Calculated properties

Task: estimate the sX-LDA result for C4H6I2N2Zn in Cmcm, #63 (external pressure of 0.5 GPa).
Answer: calculated smallest direct gap 4.628 eV

Q: What does MS-PBEl give for Si5C3 in I-42m, #121 (uniaxial strain ∥ [001]: +1.5%)?
A: The calculated smallest direct gap is 0.441 eV.

Task: estimate the PBE0-1/3 result for Al6As5Sb in P3m1, #156.
Answer: calculated smallest direct gap 2.743 eV

Q: What does GW (G₀W₀@PBEsol) give for cubic BAs in F-43m (+2% uniaxial strain along [001])?
A: The calculated smallest direct gap is 3.965 eV.
In the lab, unstrained BAs (F-43m) shows a smallest direct gap of 4.12 eV (298 K, ellipsometry).